Computed values

Within GGA-PBE, the (010) surface of HfGeO4 (space group Cmmm) (13.4 Å film) is found to have an average nearest-neighbor distance of 1.944 Å, a film thickness (nucleus to nucleus) of 12.81 Å and a minimum nearest-neighbour distance of 1.859 Å.
Within r2SCAN fit to orders, Monte Carlo, K2HgPdF6 (space group P21/c) (transition: Néel) is found to have a T_N (fit to magnetic configurations) of 39 K.
Within GGA-PBE, KNa3Se2 (space group C2/m) is found to have a heat of formation of -1.00 eV atom⁻¹.
RhPtAl2 (space group P4/mmm) was studied in DFT-LDA, where its heat of formation equals -1.01 eV atom⁻¹.
Within r2SCAN+U, Li3Ni5FeO9 (space group Imm2) is found to have a harmonic volumetric heat capacity at 298 K (r2SCAN+U) of 3.80 MJ/(m³·K).
Within r2SCAN+rVV10, Ca4BiSe2Br (space group Cmmm) is found to have a density ρ of 4.39 g/cc, a formation energy with respect to competing phases of 97 meV atom⁻¹ and an E_coh of 4.14 eV atom⁻¹.
Within r2SCAN meta-GGA, La3NpO8 (space group Pm-3m) is found to have a magnetization M of 0.00 μB/atom.
Within GGA-PBEsol, AlB2-type titanium diboride (space group P6/mmm) ((0001) plane strained biaxially by +1%) is found to have an electronic DOS in a window of about ±0.2 eV centered on the Fermi energy of 0.128 states/eV per atom, an isotropically averaged Drude plasma energy of 3.389 eV, a c-axis Drude plasma frequency of 3.288 eV, an orientationally averaged ρλ figure of merit of 25.53 10⁻¹⁶ Ω m², an in-plane ρλ product of 24.66 10⁻¹⁶ Ω m² and a c-axis resistivity–mean free path product of 27.48 10⁻¹⁶ Ω m².
Within LAK, GaInBP3 (space group P3m1) (remark: doubtful: it includes the strain energy of another functional's geometry) is found to have a heat of formation of -0.12 eV atom⁻¹.
Within r2SCAN+rVV10, double perovskite Ba2YSbO6 (space group Fm-3m) is found to have an average volume per atom of 14.9 Å³/atom.
cubic cesium hexaiodotitanate was studied in HSE06 hybrid DFT, where its theoretical minimum direct band gap equals 1.82 eV.
HfIr2NiSi4 (space group Pm) ((010) plane strained biaxially by +0.8%) was studied in MS2, where its electronic DOS in a window of about ±0.2 eV centered on the Fermi energy equals 0.511 states/eV per atom.
Within r2SCAN meta-GGA, Li2HfN2 (space group P-3m1) is found to have an average volume per atom of 9.9 Å³/atom.
Within PET-OMAD-S+D3(BJ) (machine-learned potential), a 2D form of InGaSSe (space group Cm) (layer count 2) is found to have a cleaving energy of 0.47 J m⁻².
Within PBEsol+DMFT at 600 K with U = 5.7 eV, paramagnetic, Sr2MgMn2Bi2O2 (space group I4/mmm) (u: 5.7, double counting: following, kelvin: 600) is found to have a paramagnetic DMFT band gap of 0.6 eV, a largest long-lived local moment along one axis in paramagnetic DMFT of 4.7 Bohr magnetons and a largest single-axis instantaneous local moment from dynamical mean-field theory of 4.69 Bohr magnetons.
Within HSE06 hybrid DFT, SiHS (space group P21/c) is found to have a theoretical energy gap of 3.87 eV.
Within GFN1-xTB (tight binding), B3 beryllium telluride is found to have an average volume per atom of 21.4 Å³/atom.
FeRuSb (space group F-43m) was studied in r2SCAN meta-GGA, where its maximum local magnetic moment equals 3.10 Bohr magnetons, its saturation magnetization equals 0.64 T, its absolute DOS spin polarization at E_F equals 100 % and its energy gain of the FM state over the most stable alternative spin configuration equals 87 meV per magnetic atom.
Within PET-OMat-S (machine-learned potential), NiCuAl2 (space group P4/mmm) is found to have a heat of formation of -0.44 eV atom⁻¹.
the (001) InGaS3 surface (space group C2/m) (21.0 Å thick layer) was studied in PET-OMAD-S (machine-learned potential), where its E_surf equals 0.72 J m⁻².
lithium tetrahydrogallate (space group Cmcm) was studied in r2SCAN+rVV10, where its average volume per atom equals 10.8 Å³/atom.
Within GFN1-xTB (tight binding), 6H-carborundum (space group P63mc) (P63mc before relaxation) is found to have an E − E_ZB of 14.24 meV atom⁻¹.
Within GGA-PBE, Sr2BiTaO6 (space group Amm2) is found to have a theoretical energy gap of 3.40 eV.
Li3TiAg4 (space group P4/nmm) was studied in r2SCAN meta-GGA, where its theoretical energy gap equals 0.00 eV.
Within r2SCAN meta-GGA, HfReNi2B2 (space group P6222) is found to have a heat of formation of -0.49 eV atom⁻¹.
A 2D form of PbGeSe2Te (two monolayers stacked with a 180° twist, selenium above tellurium) was studied in r2SCAN+SOC, where its electronic DOS in a window of about ±0.2 eV centered on the Fermi energy equals 0.602 states/eV per atom.
potassium tin triiodide (space group R3c) was studied in r2SCAN+rVV10, where its density ρ equals 4.07 g/cc, its formation energy with respect to competing phases equals 32 meV atom⁻¹ and its E_coh equals 2.71 eV atom⁻¹.
YMg2Tl (space group P4/mmm) was studied in r2SCAN meta-GGA, where its density ρ equals 5.79 g/cc, its E_coh equals 2.68 eV atom⁻¹ and its total density of states (TDOS) at E_F equals 0.474 per eV per atom.
Within r2SCAN+U+rVV10, PtV2Br6 (space group P-31m) is found to have an average volume per atom of 25.6 Å³/atom.
RbCaBi (space group Pnma) (temperature: 300) was studied in Boltzmann equation in PET-MAD (on a structure that the potential relaxed and DFT didn't), where its MFP below which phonons contribute 50% of κ_lat at 300 K (ML potential, BTE) equals 19.4 nm.
Within r2SCAN+U, La2MgCoO6 (space group R-3) is found to have an average volume per atom of 11.5 Å³/atom.
Within r2SCAN meta-GGA, KBiFeOsO6 (space group R3) is found to have a magnetization M of 0.00 μB/atom.